Q: What does r2SCAN with HSE06 band edges give for C_N in Ba₂Si₅N₈ in Pmn2₁ (Wyckoff site 2a, x = 0, y = 0.58, z = 0.1) (remark: further charges may be stable)?
A: The zero phonon line (electron capture at charge 0) is 2.69 eV, the relaxation energy (electron capture at charge 0) is 0.85 eV, the mean phonon energy (electron capture at charge 0) is 82 meV, the lower bound on the Huang Rhys factor (electron capture at charge 0) is 10.3, the classical barrier to nonradiative capture (electron capture at charge 0) is 1.01 eV and the emission peak if radiative (electron capture at charge 0) is 1.84 eV.

Q: What does DFT (r2SCAN) give for BaCuPO₄F in P2₁2₁2₁?
A: The volume is 13.0 Å³/atom.

Task: estimate the hybrid DFT (HSE06) result for Tl2CaCdCl6 in P4mm.
Answer: theoretical least direct gap 5.31 eV, theoretical band gap with spin-orbit coupling 4.98 eV and theoretical least direct gap with spin-orbit coupling 5.01 eV

Q: What does r2SCAN+rVV10 with HSE06 band edges give for Nd on Bi's site in orthorhombic Bi2Se3 in Pnma (site 4c at 0.01 0.25 0.17, in the growth that favours it most)?
A: The formation energy with Fermi level at valence band top (charge +2) is -0.65 eV, the formation energy with Fermi level at valence band top (charge +1) is 0.25 eV, the formation energy with Fermi level at valence band top (charge 0) is 0.20 eV and the formation energy with Fermi level at valence band top (charge -2) is 3.58 eV.

Q: What does r2SCAN+rVV10 with HSE06 band edges give for V_As in In₃AsSe₆ in P-1 (defect formation energy minimized over growth conditions)?
A: The formation energy with Fermi level in mid gap is 1.14 eV.

Q: What does r2SCAN+rVV10 give for the Fm-3m NbC(100)/Cm B₄C(010) interface?
A: The shortest distance across is 1.57 Å.

Task: estimate the r2SCAN+rVV10 result for P42/mnm TiO2(100) on Aea2 Si2CN4(100).
Answer: work of separation 1.58 J/m², shortest distance across 1.66 Å and interface dipole -0.284 eV

Task: estimate the r2SCAN+rVV10 result for the Fm-3m CoSi₂(110)/C2/m Zn₂V₂O₇(021) interface (remark: this method failed a lab check: work of separation).
Answer: work of separation 1.71 J/m²